Calculations on CaLaGa3 [Cmcm] with r2SCAN yield a density of electronic states at ε_F of 0.51 per eV per atom. Calculations on LaPd₅Si₂ [Immm] with r2SCAN yield a density of electronic states at ε_F of 0.37 per eV per atom. With r2SCAN, we obtain for Fe₆Rh₅Ir [Immm] a density of electronic states at ε_F of 0.84 per eV per atom. With r2SCAN, we obtain for Mg₂PtCu [Pmmm] a density of electronic states at ε_F of 0.28 per eV per atom. Calculations on inverse perovskite Dy₃InN with r2SCAN yield a density of electronic states at ε_F of 0.36 per eV per atom. Calculations on Ba2Rh4Sn3Bi [P-4m2] with r2SCAN yield a density of electronic states at ε_F of 0.60 per eV per atom. Calculations on SrAu₆In₄ [P6̄] with r2SCAN yield a density of electronic states at ε_F of 0.40 per eV per atom. Calculations on Sc3ZrCo8 [R3m] with r2SCAN yield a density of electronic states at ε_F of 0.96 per eV per atom. Calculations on Sr4NiZn3 [Pmm2] with r2SCAN yield a density of electronic states at ε_F of 0.66 per eV per atom. With r2SCAN, we obtain for CoNi₂ [C2/c] a density of electronic states at ε_F of 0.87 per eV per atom. With r2SCAN+rVV10, we obtain for Tl₅SbSe₆ [C2/m] a density of electronic states at ε_F of 0.18 per eV per atom. Calculations on Sc₂MnB₆ [Pbam] with r2SCAN yield a density of electronic states at ε_F of 0.14 per eV per atom. Calculations on Ca₃Au₉Zn₂ [Immm] with r2SCAN yield a density of electronic states at ε_F of 0.34 per eV per atom. Calculations on ThCr2Si2-type TbIr₂Si₂ with r2SCAN yield a density of electronic states at ε_F of 0.36 per eV per atom. With r2SCAN, we obtain for CaLaPd₄Ge₂ [P6̄m2] a density of electronic states at ε_F of 0.55 per eV per atom. Calculations on CuAg₃Zn₄ [P4/mmm] with r2SCAN yield a density of electronic states at ε_F of 0.23 per eV per atom.